First-principles data

At the DFT (PBE) level, anti-NiAs-type niobium nitride shows a unit cell volume of 42.96 Å³ and a number of formula units Z of 2.
According to DFT (PBE), ZrSiC2 (P3m1) has a conventional cell volume (Z = 3) of 161.4 Å³ and a volume per atom of 13.45 Å³.
According to PET-OMat-S (machine-learned potential), Ga3NAs2 (P3m1) has a unit cell volume (Z = 2) of 235.1 Å³.
At the DFT (r2SCAN) level, AgBGeS4 (I-4) shows a unit cell volume (Z = 2) of 279.7 Å³.
According to DFT (r2SCAN), SrPbHf2O6 (P4/mmm) has a cell volume (10 atoms) of 140.3 Å³.
At the DFT (r2SCAN) level, Ir6Zn5Ga (Immm) shows a cell volume of 325.7 Å³ and a number of formula units Z of 2.
According to r2SCAN+rVV10, HgIBr3 (C2/m) has a unit cell volume of 759.0 Å³ and a number of formula units Z of 4.
According to DFT (r2SCAN), CaCu2Si (P21/c) has a conventional cell volume of 264.8 Å³, a number of atoms in the cell of 16 and a volume per atom of 16.55 Å³.